Computed values

We ran r²SCAN on Rh5IrGa6 (Immm) and found that its unscreened free-carrier plasma energy ħω_p is 4.88 eV, its energy of the lowest plasmon mode is 19.51 eV, its solar energy absorption of an opaque layer is 47 %, its visible light transmittance of a 10 nm film is 27 %, its spectral width of the hyperbolic regime is 0.00 eV and its mean imaginary dielectric constant ε₂ due to interband transitions at wavelengths of 800 to 2500 nm is 19.